Computed values

At the r2SCAN meta-GGA level, Mg₃ZnO₄ (P4̄3m) shows a strongest Raman line of 407 cm-1, a strongest Raman line percent of area of 37, a strongest Raman line efficiency of 12 ×10⁻⁹ per cm per sr, a total Raman efficiency of 32 ×10⁻⁹ per cm per sr and a mean electronic permittivity of 3.12.
At the r2SCAN meta-GGA level, C₃IN (P2₁/m) (at the lattice parameters of C₃BrN) (remark: doubtful) shows a hole mass (harmonic mean over directions) of 1.688 m_e.
According to r2SCAN shifted to the HSE06 gap, AgMgIrF₆ (P3̄1c) has a refractive index at 589 nm (across c) of 1.63 and a refractive index at 589 nm (along c) of 1.61.
At the r2SCAN shifted to the HSE06 gap level, RaZn₂P₂ (I4/mmm) shows a refractive index at long wavelengths of 3.12, an electronic permittivity of 9.71, a refractive index at 589 nm of 3.42, a birefringence at long wavelengths of 0.115, a birefringence at 589 nm of 0.069 and an onset of direct absorption at 1 per μm of 1.19 eV.
According to r2SCAN meta-GGA, Nb₃W₅ (Im3̄m) has a states at the Fermi level per eV per atom of its element (Nb 4d) of 0.32 and a states at the Fermi level per eV per atom of its element (W 5d) of 0.36.
According to r2SCAN+rVV10, BaLaMnSe₄ (Cmcm) has a quadrupole coupling size (La) of 43.0 MHz, a highest NQR line (La) of 9.17 MHz, a field gradient Vzz (Mn) of 1.95 ×10²¹ V/m², a field gradient's asymmetry (Mn) of 0.10, a quadrupole coupling size (Mn) of 15.5 MHz and a highest NQR line (Mn) of 4.65 MHz.
According to DFT (PBEsol), Pd5CuGa6 (Cmmm) (remark: without LO-TO splitting) has a highest zone-center phonon of 198 cm⁻¹.
According to r2SCAN meta-GGA, Y₈Ge₅As (I4̄) has a states at the Fermi level of 0.73 per eV per atom.